a-Zr0.62La0.38O1.81 / r2SCAN+rVV10 (remark: a learned potential made the glass) / electronic dielectric constant 4.42 / static dielectric constant 23.3
fergusonite gadolinium orthotantalate [C2/c] / r2SCAN / elastic constant (C46) -5.3 GPa
Pd2Te3 [R-3] / PBEsol / volume 23.4 Å³/atom
Ga14AgMg [P4/mmm] / r2SCAN / reflectance (450 nm) 91 % / reflectance (550 nm) 91 % / reflectance (633 nm) 91 % / reflectance (650 nm) 91 %
CuTe2Br [P21/c], electron transport / HSE06+SOC / highest power factor over relaxation time (300 K) 9.6 ×10¹⁰ W/(m K² s) / highest power factor over relaxation time (600 K) 20 ×10¹⁰ W/(m K² s) / highest power factor over relaxation time (900 K) 28 ×10¹⁰ W/(m K² s)
OsCrRbO6 [P312], 189Os Mössbauer effect / r2SCAN / isomer shift against a source of ¹⁸⁹Ir (Os) -2.11 mm/s
GaIr3C [Pm-3m] / AM05 / formation energy 0.35 eV/atom
BaSiAs2 [I-42d], at 600 K / r2SCAN+rVV10 / lattice thermal conductivity 0.91 W/(m K) / isotopically pure lattice thermal conductivity 0.92 W/(m K) / lattice thermal conductivity in 100 nm grains 0.78 W/(m K) / lattice thermal diffusivity 0.60 mm²/s / isochoric heat capacity 1.52 MJ/(m³ K) / heat capacity weighted anharmonic linewidth percent of frequency 4.0
HgSnBi2 [I-42d] / r2SCAN+rVV10 / density 8.11 g/cm³
Zn2InO6P [C2/c] / r2SCAN+SOC / valence spin splitting 0.00 meV / valence spin splitting coefficient α 0.00 eV Å / conduction spin splitting 0.00 meV / conduction spin splitting coefficient α 0.00 eV Å
Bi2AsTe [R-3m] / PBEsol+SOC / plasma energy 6.3 eV / root mean square Fermi speed 0.95 ×10⁶ m/s / states of both spins at Fermi level 0.50 per eV per atom / electron phonon coupling lambda 0.87 / transport electron phonon coupling 0.98 / phonon energy below which half of the transport coupling lies 9.0 meV
AgMgNiF6 [C2/c], at 300 K / r2SCAN+U / cubic forces at classical thermal displacements percent of harmonic 22 / four phonon percent of heat carrying phonons scattering 7 / tunnelling percent of conductivity 11
Cr4Bi3YO12 [Pm] / r2SCAN+U and HSE06 (remark: signs depend on the cell's orientation) / piezoelectric stress coefficient (e11) -0.17 C/m² / piezoelectric stress coefficient (e12) -0.06 C/m² / piezoelectric stress coefficient (e13) 0.57 C/m² / piezoelectric stress coefficient (e15) -0.33 C/m² / piezoelectric stress coefficient (e24) -0.49 C/m² / piezoelectric stress coefficient (e26) 0.76 C/m²
ZrS3 [P21/m], at 300 K / r2SCAN+rVV10 / cubic forces at classical thermal displacements percent of harmonic 16 / four phonon percent of heat carrying phonons scattering 9 / tunnelling percent of conductivity 1
rubidium guanidinate [Pnma] / r2SCAN and r2SCAN+rVV10 / electronic permittivity 2.87 / ionic permittivity 3.90 / refractive index 1.69 / birefringence 0.124 / reflectance below the gap 0.066 / electronic polarisability 8.14 Å³ per formula unit
K2AgTaS4 [Fddd] / r2SCAN+rVV10 / electron density of states mass 3.0 m_e / effective density of conduction states at 300 K 1.3e+20 per cm³ / distance to the next conduction band 0.00 eV / hole mass 1.5 m_e / hole density of states mass 2.5 m_e / effective density of valence states at 300 K 1e+20 per cm³
Sc2InS [R-3m], -1.5% uniaxial strain along [1-100] / PBEsol / calculated band gap 0.00 eV
SnCaAs2O8 [C2/m], on the lattice of CaSnP2O8 / HSE06+BSE / binding energy of the lowest direct exciton 0.715 eV / energy of the lowest bright exciton 4.103 eV / refractive index at 589 nm with excitons 1.818
Ni3CrMo2Si3 [Pnma] / r2SCAN / bulk modulus 214 GPa
Al2NP [P3m1], +0.5% biaxial strain in the (0001) plane / BLYP / volume 16.2 Å³/atom
LaCu3In2 [Cmmm] / r2SCAN / nearest neighbours (Cu–Cu) 2.52 Å / nearest neighbours (Cu–In) 2.72 Å / nearest neighbours (La–Cu) 3.19 Å
Mn2FeTaO6 [Pc] / r2SCAN / density 6.86 g/cm³ / cohesive energy 5.88 eV/atom
Cu4As [I4/m] / HSE12 / lowest optical phonon at the zone centre (negative if imaginary) 102.8 cm⁻¹
In6Ni4Ca [I-42m], (301) surface plane, no spin / r2SCAN / work function 3.98 eV